DFT results

WCoP$_2$ [P6$_3$/mmc] by r2SCAN -> rigidity modulus 136 GPa, tensile modulus 341 GPa, Poisson's ratio ν 0.25, mass per unit volume 9.68 g/cc, bulk modulus (K) 229 GPa, universal anisotropy index A^U 0.15
Al$_{0.8125}$Ga$_{0.1875}$As–AlAs$_{0.8125}$P$_{0.1875}$ heterointerface (substrate: GaAs(110)) by HSE06+SOC -> CBO (AlAs$_{0.8125}$P$_{0.1875}$ − Al$_{0.8125}$Ga$_{0.1875}$As) -0.167 eV, VBO (Al$_{0.8125}$Ga$_{0.1875}$As − AlAs$_{0.8125}$P$_{0.1875}$) 0.192 eV, computed band gap of Al$_{0.8125}$Ga$_{0.1875}$As 1.961 eV, computed band gap of AlAs$_{0.8125}$P$_{0.1875}$ 1.986 eV
CuGeAsTe [Pca2$_1$], neutral point defect V$_{Cu}$ by r2SCAN+rVV10 -> total magnetic moment difference (cell with one vacancy minus perfect cell) 0.00 Bohr magnetons
Sr2Co2O5 [Ima2] by LDA -> compression modulus 128 GPa
Ru$_2$AuAl$_3$ [Cmmm] by r2SCAN -> computed VBM–CBM gap 0.00 eV
Zr6Fe2N [P21/c] by r2SCAN -> mean Bader basin volume V$_{Bader}$ of Zr 17.7 Å³, mean Bader basin volume V$_{Bader}$ of Fe 23.2 Å³, mean Bader basin volume V$_{Bader}$ of N 12.2 Å³
alpha-NaFeO2-type SrHfN$_2$ by r2SCAN -> mass per unit volume 8.56 g/cc, cohesive energy (E$_{coh}$) 6.03 eV per atom
γ-Na2BeF4 [Pnma] by r2SCAN -> elastic modulus c$_{44}$ 29.8 GPa, elastic modulus c$_{55}$ 27.8 GPa, elastic modulus c$_{66}$ 20.5 GPa
NbCo4Ni [F-43m] by r2SCAN -> elastic modulus c$_{11}$ 292 GPa, elastic modulus c$_{12}$ 158 GPa, elastic modulus c$_{44}$ 86.0 GPa
perovskite-type GdRh$_3$B by r2SCAN -> n(Gd 5d) per atom summed over filled states 2.0, occupied Gd 5d band centre relative to E$_F$ -2.66 eV, n(Gd 4f) per atom summed over filled states 7.1, occupied Gd 4f band centre relative to E$_F$ -4.33 eV, n(Rh 4d) per atom summed over filled states 8.3, occupied Rh 4d band centre relative to E$_F$ -2.51 eV
VMn$_2$Rh [P4/mmm] by r2SCAN -> Mn NQCC (absolute value) 17.1 MHz, highest ν$_{NQR}$(Mn) 4.66 MHz, main component V$_{zz}$ of the EFG tensor at Rh 3.86 ×10²¹ V/m², η of the EFG at Rh 0.00
La$_3$Ir$_7$Pd$_2$ [R$\bar{3}$m] by r2SCAN -> rigidity modulus 57.4 GPa, tensile modulus 157 GPa, Poisson's ratio ν 0.36, mass per unit volume 14.8 g/cc, bulk modulus (K) 192 GPa, universal anisotropy index A^U 0.77